First-principles data

formula  space group  functional  result
SbAl5P3As3  Cm  PET-MAD-S 1.6 (machine-learned potential)  unit-cell volume 537.9 Å³; number of formula units Z 2; volume per atom 22.41 Å³
HgZn2CdSeTe3  Cm  DFT (PBEsol)  unit-cell volume 471.7 Å³; number of formula units Z 2
MnIF2  C2/m  r2SCAN+U+rVV10  volume of the unit cell (Z = 2) 152.4 Å³
zinc-blende ZnS  F-43m  Stillinger-Weber (force field)  conventional cell volume (Z = 4) 158.0 Å³
B2SeS  R-3m  r2SCAN meta-GGA  volume of the unit cell (hexagonal axes) 379.0 Å³; number of formula units Z 6; volume per atom 15.79 Å³
niobium trialuminide (NbAl3)  Pmm2  r2SCAN meta-GGA  unit-cell volume 64.75 Å³; number of formula units Z 1
GaTi3B4  Pmmm  PET-OMAD-S (machine-learned potential)  volume of the conventional unit cell 79.93 Å³; number of formula units Z 1; volume per atom 9.991 Å³
Sr2YbNbO6  P21/c  r2SCAN+D3  cell volume 274.0 Å³; number of atoms in the cell 20
barium platinate (BaPtO3)  P63cm  HSE06 hybrid DFT  volume of the conventional unit cell (Z = 6) 465.0 Å³
Al7KSi2F30  R-3  r2SCAN meta-GGA  unit cell volume (hexagonal axes, 120 atoms) 1375 Å³; volume per atom 11.46 Å³
Ir2CrTa  I4/mmm  r2SCAN meta-GGA  conventional cell volume (8 atoms) 119.5 Å³
PbMgAs2  P3m1  PBEsol+D3  unit cell volume 112.0 Å³; number of atoms in the cell 4; volume per atom 28.00 Å³
antigorite m = 17 (Mg48Si34O147H62)  -  revPBE+D3  cell volume (291 atoms) 2904 Å³
tantalum hemicarbide (Ta2C)  Pbcn  r2SCAN meta-GGA  volume of the conventional unit cell (Z = 4) 165.4 Å³; volume per atom 13.78 Å³
C10H12IN3O6S  P21/m  r2SCAN+rVV10  cell volume 658.0 Å³; number of formula units Z 2
GaInTe2  P-6m2  DFT-LDA  cell volume V 248.0 Å³; number of atoms in the cell 8
Cu3Au5  Amm2  r2SCAN meta-GGA  cell volume V 247.5 Å³; number of formula units Z 2
Mo3W2In2O10  P-1  r2SCAN meta-GGA  unit-cell volume (Z = 2) 495.0 Å³
InIrLa3  Pm-3m  DFT (PBE)  unit cell volume (Z = 1) 176.1 Å³; volume per atom 35.21 Å³
Fe4CdB4Pb  Cmmm  DFT (PBE)  cell volume 223.7 Å³; number of atoms in the cell 20
nickel (Ni)  Fm-3m  r2SCAN meta-GGA  volume of the conventional unit cell (4 atoms) 42.27 Å³
Ni7Ti9O24  R3  r2SCAN meta-GGA  cell volume (hexagonal axes, Z = 3) 1223 Å³
Rh8CrK7Rb16Cl48  P1  HSEsol  unit cell volume 2518 Å³; number of atoms in the cell 80; volume per atom 31.48 Å³
MoSc  P4/nmm  r2SCAN meta-GGA  unit cell volume (4 atoms) 78.20 Å³
SnCdSe2  P4/mmm  DFT (PBEsol)  cell volume V (Z = 1) 96.70 Å³
Ga2AcSr2N3  I4/mmm  r2SCAN meta-GGA  volume of the unit cell (Z = 2) 309.3 Å³
Ga2CoFe5  R3m  r2SCAN meta-GGA  cell volume V (hexagonal axes, 24 atoms) 286.8 Å³
NiSc2P  Amm2  r2SCAN meta-GGA  conventional cell volume (Z = 2) 133.6 Å³
ZnNi2Sc  Immm  DFT (PBEsol)  volume of the unit cell 105.2 Å³; number of atoms in the cell 8
Ba4SrIn  P4/mmm  r2SCAN meta-GGA  cell volume V 337.0 Å³; number of atoms in the cell 6
Ni4ZrTi2Sb4  I-42m  r2SCAN meta-GGA  volume of the unit cell 416.1 Å³; number of formula units Z 2
Cs2LaReN4  I-4  r2SCAN meta-GGA  conventional cell volume 373.3 Å³; number of atoms in the cell 16; volume per atom 23.33 Å³